First-principles data

- Sr₂MnTaO₆ (space group P2₁/c): r2SCAN+U K/G 2.01, compressional wave velocity 6.22 km/s, shear-wave speed cs 3.40 km/s, mean sound speed 3.79 km/s, TD 486 K, minimum lattice thermal conductivity 1.3 W/mK
- Mg₃Cd₃Se₅Te (space group P3m1), -1.6% uniaxial strain along [0001]: DFT-HSE06 lattice parameter a 4.361 Å, cell length c 20.76 Å, volumetric mass density 4.529 g/cc, mean nearest-neighbour (NN) spacing 2.615 Å, d_min(Se–first shell) 2.566 Å, largest Se–ligand distance in the first coordination shell 2.656 Å
- Mg₃BeH₄F₄ (space group C2): DFT-PBEsol average high-frequency dielectric constant 1.839, isotropically averaged refractive index n(λ → ∞) 1.356
- Nb5N6 (space group P63/mcm): DFT-r2SCAN interband imaginary permittivity ε″ at 0.5 eV 25, interband imaginary permittivity ε″ at 0.75 eV 13, interband imaginary permittivity ε″ at 1 eV 14, interband imaginary permittivity ε″ at 1.25 eV 22, interband imaginary permittivity ε″ at 1.5 eV 22, interband imaginary permittivity ε″ at 2 eV 18
- V2PtC (space group R3m): PET-OMat-S (machine-learned potential) min. optical phonon freq. at Γ (imag. as negative) 105.5 cm-1
- C₂₈H₃₂MnN₁₀O₈ (space group P-1): r2SCAN+rVV10 principal EFG component Vzz at the Mn site 2.18 ×10²¹ V/m², asymmetry parameter η of the Mn EFG tensor 0.20, Mn quadrupolar coupling magnitude 17.4 MHz, highest zero-field quadrupole resonance frequency of the Mn nuclei 5.19 MHz
- Hf₂RhCu (space group P4/mmm): r2SCAN+SOC average DOS within approximately ±0.2 eV of the Fermi level 0.902 states/eV per atom, mean magnitude of the group velocity on the Fermi surface 3.611 10⁵ m/s
- ordered Cd₀.₇₅Zn₀.₂₅Te(110) (space group I-42m), terminated by Te over 2 Cd, from the bulk band edges: DFT-HSE06 valence band maximum below the vacuum level 5.70 eV
- Li4Y3ScS8 (space group R-3m): DFT-r2SCAN average QTAIM atomic volume of Li 3.9 Å^3, average QTAIM atomic volume of Y 14.0 Å^3, average QTAIM atomic volume of Sc 10.3 Å^3, average QTAIM atomic volume of S 31.2 Å^3
- clinoenstatite-type MgGeO₃, Ge(Mg) center, site 4e at 0 0.09 0.25: DFT-HSE06 (remark: further charges may be stable) trap level Et − Ev (2+/0) 3.37 eV, trap depth Ec − Et (2+/0) 1.22 eV
- ThAgPO (space group P4/nmm): r2SCAN shifted to the HSE06 gap calculated absorption edge offset above Eg 0.32 eV, energy at which direct absorption first reaches 10 per micrometre 2.33 eV, direct absorption coefficient at 589 nm 4.5 per μm, ideal PCE at 0.5 μm absorber thickness (direct transitions only) 8.5 %
- Ti4CO5 (space group C2/m): r2SCAN+U ħω_p 2.52 eV, vF,rms 2.97 ×10⁵ m/s, ρ0λ product 27.7 ×10⁻¹⁶ Ω m², minimum plasma frequency 1.06 eV, max. plasma freq. 3.32 eV, ρ0λ along the best axis 16.3 ×10⁻¹⁶ Ω m²
- Y4Al2O9 (space group P21/c): DD-RSH-CAM with spin-orbit coupling calculated energy gap 7.68 eV
- CaNb₂O₆(010) (space group C2/m), terminated by CaNb₂O₆ over CaNb₂O₆, from the bulk band edges: DFT-HSE06 surface electron affinity 2.61 eV
- Ti₄CrMoNi₂ (space group P4/mmm): PET-OMat-S (machine-learned potential) min. optical phonon freq. at Γ (imag. as negative) 88.57 cm-1
- TlYTe₂ (space group R-3m): r2SCAN+rVV10 incompressibility 36 GPa
- TaPt₂Cu (space group Pmmn): DFT-r2SCAN bulk resistivity times mean free path along the axis where the product is largest 17.3 ×10⁻¹⁶ Ω m²
- FrOsF₆ (space group R-3m), +2% biaxial strain in the (10-10) plane, other dimensions held: DFT-HSE06 largest local spin magnetic moment μ_spin 1.729 μ_B, total energy per atom referenced to zero strain 1.167 meV/atom, average in-plane stress (σxx + σyy)/2 (tensile > 0) 0.426 GPa
- SrGa₂As₂O₇ (space group Pnma): DFT-r2SCAN ΔHf -2.00 eV/atom
- KLuNiO₃ (space group Cmcm): r2SCAN+U separation of the two highest valence bands in the VBM spin channel 0.11 eV
- Ca₃Ag₄Al₇(100) (space group C2/m): DFT-r2SCAN specific surface energy 0.92 J m⁻²
- Ca₄Co₃Ir₃Pb₂ (space group R-3m), +1% biaxial strain in the (0001) plane: DFT-r2SCAN volume 19.9 Å³ per atom
- Ba4Na4SeS3F4 (space group I4mm): PET-MAD-S 1.6 (machine-learned potential) transverse sound velocity vt of the polycrystalline aggregate 2.374 km/s, θD from elastic constants 276.3 K
- HfZr₂TiCu₂ (space group P4mm): DFT-r2SCAN electron population outside the atomic regions per formula unit 0.20
- Ba₂MgZnAs₄ (space group I-4m2): r2SCAN+rVV10 volumetric mass density 5.41 g/cc
- NiCrO(PO₄) (space group C2/c), at 300 K: r2SCAN+U phonon frequency at 50% of cumulative κ_lat (grain size 100 nm) 128 cm-1, phonon frequency at 90% of cumulative κ_lat (grain size 100 nm) 267 cm-1
- Au4In3Sb3 (space group P3m1), neutral Au vacancy (site 4 of 4), 30-atom cell, from the pure elements: DFT-PBEsol formation energy E_f 0.52 eV
- Ca₂Ge (100) (Pnma) on top of ZrSe₂ (0001) (P-3m1): r2SCAN+rVV10 interfacial work of separation 1.07 J m⁻², shortest interatomic distance across the interface 2.85 Å
- CoMn₂Ti₃(PO₄)₆ (space group P1): r2SCAN+U average QTAIM atomic volume of Co 8.9 Å^3, average QTAIM atomic volume of Mn 11.6 Å^3, average QTAIM atomic volume of Ti 6.8 Å^3, average QTAIM atomic volume of P 2.8 Å^3, average QTAIM atomic volume of O 15.4 Å^3
- Ta₃N₅ (110) (Cmcm) covered by CdP₂ (100) (Pna2₁): r2SCAN+rVV10 with HSE06 band edges valence band offset ΔEv (positive if lower in the substrate) 1.08 eV, conduction band offset ΔEc (positive if lower in the substrate) 0.96 eV
- VCo3 (space group R-3m), (0001) surface, 19.9 Å film: MEAM (force field) specific surface energy 2.13 J m⁻²
- hcp Pt (space group P6₃/mmc): DFT-r2SCAN ħω_p (intraband, unscreened) 8.53 eV, lowest unscreened intraband plasma energy over electric-field directions 8.19 eV, localised surface plasmon Q factor (−ε1/ε2) for 633 nm light 1.2, opaque-surface solar absorptance α_sol 21 %, daylight transmittance of a 10 nm film 22 %, width of the photon-energy range with hyperbolic dispersion 0.00 eV; vs experiment: Pt (Fm-3m): plasma energy 6.6 eV (300 K, infrared Drude fit)